Computed values

Crystal  Space group  Method  Result
cubic Mn1 Se4 Y2  Fd3̄m, No. 227  PBEsol  volume of the unit cell 1490 Å³; number of formula units Z 8
orthorhombic Ge1 Si3 V1 W1  Amm2, No. 38  PBEsol  volume of the unit cell (12 atoms) 161.4 Å³